Computed values

1. trigonal Be3Zn3SeTe5 in P3m1, trigonal: GGA-PBEsol cell volume V 288.9 Å³, number of formula units Z 1
2. orthorhombic HfPTe in Immm, orthorhombic: r²SCAN cell volume V (Z = 4) 272.0 Å³
3. monoclinic La2Au2Ga3 in C2/m, monoclinic: r²SCAN cell volume V 310.2 Å³, number of formula units Z 2
4. rock-salt barium sulfide in Fm-3m, cubic: MACE-MPA-0 (machine-learned potential) cell volume V (8 atoms) 270.0 Å³
5. La3Pt4In7 in C2/m: r²SCAN cell volume V 648.8 Å³, number of atoms in the cell 28
6. ScNbO4 in Cm: r2SCAN+U cell volume V (Z = 4) 331.0 Å³, volume per atom 13.79 Å³
7. orthorhombic TaPt in Cmcm, orthorhombic: rMS-RPBEl cell volume V (Z = 4) 131.0 Å³
8. tetragonal InAsAl2N4 in P-42m, tetragonal: r²SCAN cell volume V (8 atoms) 102.1 Å³
9. ScTiO in P4/nmm: SevenNet-0 (machine-learned potential) cell volume V 82.18 Å³, number of atoms in the cell 6
10. cubic FeCo2Pb in Fm-3m, cubic: TM cell volume V 220.6 Å³, number of atoms in the cell 16, volume per atom 13.79 Å³
11. orthorhombic Sc2Hf5N8 in Immm, orthorhombic: r²SCAN cell volume V 360.6 Å³, number of atoms in the cell 30
12. trigonal CsZnInCl6 in P312, trigonal: GGA-PBEsol cell volume V (9 atoms) 277.8 Å³